First-principles data

With r2SCAN+rVV10, we obtain for Mo3Ge(100) on a Mg(0001) substrate a work of interfacial separation of 2.38 J/m2, a shortest nearest-neighbor distance across the interface of 2.62 Å and a contact potential of 0.226 eV. With r2SCAN+rVV10, we obtain for Bi(0001) on Ti2N(111) (anti-rutile structure) a work of separation (WoS) of 1.28 J/m2, an angle of contact of 0 deg and an interfacial spacing d of 2.24 Å. With r2SCAN+rVV10, we obtain for Rh(111) on Al-ended Ti3AlC2(0001) (312 MAX structure) (remark: this method failed its lab check) a work of separation (WoS) of 4.84 J/m2, a work of adhesion Wad (at most 2γ_metal) of 4.84 J/m2 and an angle of contact of 36 deg. Calculations on LuMg(100) on a PaCl5(110) substrate with r2SCAN+rVV10 (remark: this method failed a lab check: work of separation) yield a work of interfacial separation of 1.64 J/m2. With r2SCAN+rVV10, we obtain for BeSiN2(010) on a KLaTe2(10-14) substrate a work of interfacial separation of 1.04 J/m2, a shortest nearest-neighbor distance across the interface of 2.58 Å and an interface dipole Δ of 1.19 eV. Calculations on Cu(111) on an Y2Si2O7(110) substrate with r2SCAN+rVV10 (remark: this method failed a lab check: work of separation) yield a work of interfacial separation of 0.90 J/m2. With r2SCAN+rVV10, we obtain for R3m MoS2(0001) on Cmce P(010) a work of interfacial separation of 0.35 J/m2, a shortest nearest-neighbor distance across the interface of 3.39 Å and an interface dipole Δ of 0.12 eV. With r2SCAN+rVV10, we obtain for Pmmn Cu3Al(001) on P-4m2 Ga2AsP(100) [zincblende (110)] (remark: this method failed a lab check: work of separation) a work of interfacial separation of 1.47 J/m2. Calculations on Ta2O5(100) on a NiWO4(120) substrate with r2SCAN+rVV10 yield a work of interfacial separation of 1.12 J/m2, a shortest nearest-neighbor distance across the interface of 2.03 Å and an interface dipole Δ of -0.337 eV. Calculations on Nb5B6(010) on an YP(100) substrate with r2SCAN+rVV10 yield a work of interfacial separation of 2.49 J/m2, a shortest nearest-neighbor distance across the interface of 2.57 Å and a contact potential of 0.18 eV. With r2SCAN+rVV10, we obtain for SrMg2As2(10-11) on a ZnSnAs2(110) substrate a work of interfacial separation of 0.556 J/m2, a shortest nearest-neighbor distance across the interface of 2.56 Å and an interface dipole Δ of -1.50 eV. With r2SCAN+rVV10, we obtain for RbBr(110) on a LaYO3(100) substrate a work of interfacial separation of 0.489 J/m2, a shortest nearest-neighbor distance across the interface of 2.84 Å and an interface dipole Δ of -1.22 eV. With r2SCAN+rVV10, we obtain for 4H-structured SiC(10−10) with a Ta(110) overlayer (remark: this method failed its lab check) a work of separation (WoS) of 3.91 J/m2, a work of adhesion Wad (at most 2γ_metal) of 3.91 J/m2 and an angle of contact of 68 deg. Calculations on ScPt3(100) on a BiOBr(001) substrate with r2SCAN+rVV10 (remark: this method failed a lab check: work of separation) yield a work of interfacial separation of 0.607 J/m2. With r2SCAN+rVV10, we obtain for La2O2Te(103) on a LuNiSb(110) substrate a work of interfacial separation of 1.04 J/m2, a shortest nearest-neighbor distance across the interface of 2.12 Å and an interface dipole Δ of -0.817 eV. With r2SCAN+rVV10, we obtain for Fm-3m Ag(110) on P4mm PbTiO3(100), fit 2 (remark: this method failed a lab check: work of separation) a work of interfacial separation of 1.01 J/m2.